DFT results

K2PtC2 (P-3m1) by DFT (r2SCAN) → mean on-site interatomic force constant (IFC) for K 32 N/m, mean on-site interatomic force constant (IFC) for Pt 224 N/m, mean on-site interatomic force constant (IFC) for C 512 N/m
RhSn (P213) by DFT (r2SCAN) → mean on-site interatomic force constant (IFC) for Rh 124 N/m, mean on-site interatomic force constant (IFC) for Sn 159 N/m
Sr3Si2As4 (C2/c) by r²SCAN+rVV10 → mean on-site interatomic force constant (IFC) for Sr 71 N/m, mean on-site interatomic force constant (IFC) for Si 194 N/m, mean on-site interatomic force constant (IFC) for As 119 N/m
rock-salt TiC (Fm-3m) by DFT (r2SCAN) → mean on-site interatomic force constant (IFC) for Ti 290 N/m, mean on-site interatomic force constant (IFC) for C 252 N/m
KVP2S7 (C2) by DFT (r2SCAN) → mean on-site interatomic force constant (IFC) for K 11 N/m, mean on-site interatomic force constant (IFC) for V 155 N/m, mean on-site interatomic force constant (IFC) for P 365 N/m, mean on-site interatomic force constant (IFC) for S 155 N/m
Ca2VO4 (I-42d) by r²SCAN+U → mean on-site interatomic force constant (IFC) for Ca 140 N/m, mean on-site interatomic force constant (IFC) for V 515 N/m, mean on-site interatomic force constant (IFC) for O 191 N/m
CaNi2O4 (P2/c) by r²SCAN+U → mean on-site interatomic force constant (IFC) for Ca 132 N/m, mean on-site interatomic force constant (IFC) for Ni 398 N/m, mean on-site interatomic force constant (IFC) for O 205 N/m
Ba(OH)I·4H2O (P-1) by r²SCAN+rVV10 → mean on-site interatomic force constant (IFC) for Ba 106 N/m, mean on-site interatomic force constant (IFC) for O 478 N/m, mean on-site interatomic force constant (IFC) for H 246 N/m, mean on-site interatomic force constant (IFC) for I 33 N/m
MgHfN2 (R-3m) by DFT (r2SCAN) → mean on-site interatomic force constant (IFC) for Mg 128 N/m, mean on-site interatomic force constant (IFC) for Hf 324 N/m, mean on-site interatomic force constant (IFC) for N 221 N/m
Cu2Al2Se3S (C2) by DFT (r2SCAN) → mean on-site interatomic force constant (IFC) for Cu 61 N/m, mean on-site interatomic force constant (IFC) for Al 176 N/m, mean on-site interatomic force constant (IFC) for Se 154 N/m, mean on-site interatomic force constant (IFC) for S 166 N/m
C2H2CaO4 (P43212) by r²SCAN+rVV10 → mean on-site interatomic force constant (IFC) for Ca 129 N/m, mean on-site interatomic force constant (IFC) for H 215 N/m, mean on-site interatomic force constant (IFC) for C 932 N/m, mean on-site interatomic force constant (IFC) for O 422 N/m
BaFe2As2 (I4/mmm) by DFT (r2SCAN) → mean on-site interatomic force constant (IFC) for Ba 52 N/m, mean on-site interatomic force constant (IFC) for Fe 126 N/m, mean on-site interatomic force constant (IFC) for As 132 N/m
SnV4O12 (C2) by DFT (r2SCAN) → mean on-site interatomic force constant (IFC) for Sn 385 N/m, mean on-site interatomic force constant (IFC) for V 764 N/m, mean on-site interatomic force constant (IFC) for O 266 N/m
Ag2SiTe3 (Cc) by r²SCAN+rVV10 → mean on-site interatomic force constant (IFC) for Ag 53 N/m, mean on-site interatomic force constant (IFC) for Si 165 N/m, mean on-site interatomic force constant (IFC) for Te 117 N/m
K3SbS4 (Cmc21) by r²SCAN+rVV10 → mean on-site interatomic force constant (IFC) for K 34 N/m, mean on-site interatomic force constant (IFC) for Sb 307 N/m, mean on-site interatomic force constant (IFC) for S 103 N/m
K2PdF6 (P-3m1) by DFT (r2SCAN) → mean on-site interatomic force constant (IFC) for K 33 N/m, mean on-site interatomic force constant (IFC) for Pd 803 N/m, mean on-site interatomic force constant (IFC) for F 138 N/m